DFT results

Task: estimate the LDA result for Mg₃Ni₃P₄ (P4̄3m).
Answer: DOS within ~0.2 eV of EF 0.376 states/eV per atom

Q: What does r2SCAN give for TlCuPO₄ (C2/c)?
A: The first-order pressure coefficient of the electronic gap is -23.5 meV/GPa, the computed band-gap deformation potential dE_g/d ln V is 0.56 eV, the computed change in the smallest direct energy gap per unit volumetric strain is 0.82 eV, the volume scaling exponent of the magnetic moment is 0.09 and the B is 23.9 GPa.

Task: estimate the r2SCAN result for BiRuF₆ (R3̄).
Answer: minimum Ru–F interatomic distance 2.00 Å and minimum Bi–F interatomic distance 2.28 Å

Q: What does r2SCAN give for Ti₃IrPtIn₃ (P6̄)?
A: The average Bader volume per Ti atom is 10.7 Å3, the average Bader volume per Ir atom is 23.1 Å3, the average Bader volume per Pt atom is 23.3 Å3 and the average Bader volume per In atom is 21.5 Å3.

Q: What does r2SCAN with HSE06 band edges give for interstitial S in Ir2S3 (Pbcn) (in the growth that favours it most)?
A: The midgap formation energy is 5.75 eV.

Task: estimate the r2SCAN result for ScZr₂Zn₃ (P4/mmm).
Answer: formation energy -0.34 eV/atom

Task: estimate the r2SCAN result for Zr₅Si₂Se₂ (Cmce).
Answer: bare plasma frequency ωpl 1.62 eV, rms Fermi velocity ⟨v_F²⟩^(1/2) 2.25 ×10⁵ m/s, bulk resistivity × electron mean free path 47.2 ×10⁻¹⁶ Ω m², ħω_p,min 1.47 eV, ħω_p (max) 1.80 eV and resistivity–mean free path product along the best axis 40.3 ×10⁻¹⁶ Ω m²

Q: What does r2SCAN give for Sr₃CaIr₂O₉ (P2₁/c) (at 600 K)?
A: The median phonon MFP for thermal transport is 16 nm, the v_median of heat-carrying phonons is 2.9 km/s and the median τ of heat-carrying phonons is 4.9 ps.

Task: estimate the r2SCAN result for TiPtAu (I4mm).
Answer: formation energy -0.77 eV/atom

Q: What does r2SCAN give for SrCaInN (Cmcm)?
A: The CIE 1976 lightness is 68, the CIE a* is -1, the b* coordinate in CIELAB colour space is -2 and the C* is 2.

Task: estimate the r2SCAN + SOC result for electrons in Sr2CaBi2 (P-3m1) (remark: The undoped crystal's own electrons and holes change the coefficient by 10 μV/K or more up to 10¹⁸ per cm³ at 600 K and up to 10¹⁹ at 900 K, and the second set's often at heavier doping and lower temperature too. Those values hang on the gap, and on giving electrons and holes the same relaxation time. r2SCAN usually makes a gap too narrow. HSE06 gives these bands a gap of 0.32 eV).
Answer: maximum PF/τ at 300 K with a Seebeck coefficient of at least 100 μV/K in magnitude 4.6 ×10¹⁰ W/(m K² s)

Q: What does GW (G₀W₀@r2SCAN) give for MgPb₃SnS₅ (Cm)?
A: The computed max. energy gap near EF is 0.701 eV and the computed gap between the highest occupied and lowest unoccupied levels is 0.701 eV.

Task: estimate the GW (G₀W₀@r2SCAN) result for barium gallate (Ama2).
Answer: computed smallest direct gap 5.67 eV, quasi-particle pole strength at the valence band top 0.77, quasiparticle weight at the conduction band minimum 0.85, bandgap calculated with spin–orbit coupling (SOC) 5.66 eV and computed direct gap Eg,dir with spin-orbit coupling included 5.66 eV

Q: What does r2SCAN+rVV10 with HSE06 band edges give for an iodine dopant on a tellurium site in NiAs-type magnesium telluride (P6₃/mmc) (in the growth that favours it most)?
A: The midgap formation energy is -0.31 eV.

Q: What does r2SCAN give for YFe₆Ge₆ (Cmcm)?
A: The formation energy is -0.21 eV/atom.

Task: estimate the HSE06 result for C₃H₅KN₄O₃S (P2₁/c).
Answer: computed bandgap energy 5.92 eV